First-principles data

According to r2SCAN+U, rhombohedral CoF$_{6}$Sn (R$\bar{3}$, rhombohedral) has a √⟨u²⟩ per Cartesian component for Co at 298 K of 0.092 Å, a √⟨u²⟩ per Cartesian component for Sn at 298 K of 0.086 Å and a √⟨u²⟩ per Cartesian component for F at 298 K of 0.121 Å. At the DFT (r2SCAN) level, Gd3NbO7 (Pnma) shows a √⟨u²⟩ per Cartesian component for Gd at 298 K of 0.071 Å, a √⟨u²⟩ per Cartesian component for Nb at 298 K of 0.063 Å and a √⟨u²⟩ per Cartesian component for O at 298 K of 0.095 Å. According to r2SCAN+U, rhombohedral B$_{2}$CaMnO$_{6}$ (R$\bar{3}$, rhombohedral) has a √⟨u²⟩ per Cartesian component for Ca at 298 K of 0.080 Å, a √⟨u²⟩ per Cartesian component for Mn at 298 K of 0.057 Å, a √⟨u²⟩ per Cartesian component for B at 298 K of 0.068 Å and a √⟨u²⟩ per Cartesian component for O at 298 K of 0.077 Å. According to DFT (r2SCAN), rhombohedral BaCr$_{2}$K$_{2}$O$_{8}$ (R$\bar{3}$m, rhombohedral) has a √⟨u²⟩ per Cartesian component for K at 298 K of 0.130 Å, a √⟨u²⟩ per Cartesian component for Ba at 298 K of 0.178 Å, a √⟨u²⟩ per Cartesian component for Cr at 298 K of 0.103 Å and a √⟨u²⟩ per Cartesian component for O at 298 K of 0.158 Å. According to r2SCAN+rVV10, Cu(SCN)2 (P-1) has a √⟨u²⟩ per Cartesian component for Cu at 298 K of 0.165 Å, a √⟨u²⟩ per Cartesian component for C at 298 K of 0.149 Å, a √⟨u²⟩ per Cartesian component for N at 298 K of 0.169 Å and a √⟨u²⟩ per Cartesian component for S at 298 K of 0.162 Å. At the DFT (r2SCAN) level, cubic C$_{6}$Cr$_{23}$ (Fm$\bar{3}$m, cubic) shows a √⟨u²⟩ per Cartesian component for Cr at 298 K of 0.060 Å and a √⟨u²⟩ per Cartesian component for C at 298 K of 0.068 Å. At the r2SCAN+U level, cubic CoO$_{6}$Sr$_{2}$Ta (Fm$\bar{3}$m, cubic) shows a √⟨u²⟩ per Cartesian component for Sr at 298 K of 0.077 Å, a √⟨u²⟩ per Cartesian component for Co at 298 K of 0.048 Å, a √⟨u²⟩ per Cartesian component for Ta at 298 K of 0.049 Å and a √⟨u²⟩ per Cartesian component for O at 298 K of 0.084 Å. At the DFT (r2SCAN) level, scheelite-type O$_{4}$SmV shows a √⟨u²⟩ per Cartesian component for Sm at 298 K of 0.067 Å, a √⟨u²⟩ per Cartesian component for V at 298 K of 0.064 Å and a √⟨u²⟩ per Cartesian component for O at 298 K of 0.085 Å. According to DFT (r2SCAN), tetragonal Ag$_{2}$CdGeS$_{4}$ (I$\bar{4}$2m, tetragonal) has a √⟨u²⟩ per Cartesian component for Ag at 298 K of 0.195 Å, a √⟨u²⟩ per Cartesian component for Cd at 298 K of 0.142 Å, a √⟨u²⟩ per Cartesian component for Ge at 298 K of 0.103 Å and a √⟨u²⟩ per Cartesian component for S at 298 K of 0.130 Å. According to DFT (r2SCAN), BaSrCu2S2F2 (P4mm) has a √⟨u²⟩ per Cartesian component for Ba at 298 K of 0.088 Å, a √⟨u²⟩ per Cartesian component for Sr at 298 K of 0.091 Å, a √⟨u²⟩ per Cartesian component for Cu at 298 K of 0.149 Å, a √⟨u²⟩ per Cartesian component for S at 298 K of 0.098 Å and a √⟨u²⟩ per Cartesian component for F at 298 K of 0.101 Å. At the DFT (r2SCAN) level, brown phase BaCuNd$_{2}$O$_{5}$ shows a √⟨u²⟩ per Cartesian component for Ba at 298 K of 0.087 Å, a √⟨u²⟩ per Cartesian component for Nd at 298 K of 0.064 Å, a √⟨u²⟩ per Cartesian component for Cu at 298 K of 0.066 Å and a √⟨u²⟩ per Cartesian component for O at 298 K of 0.090 Å. At the DFT (r2SCAN) level, orthorhombic Ca$_{2}$O$_{4}$Sn (Imma, orthorhombic) shows a √⟨u²⟩ per Cartesian component for Ca at 298 K of 0.081 Å, a √⟨u²⟩ per Cartesian component for Sn at 298 K of 0.066 Å and a √⟨u²⟩ per Cartesian component for O at 298 K of 0.082 Å.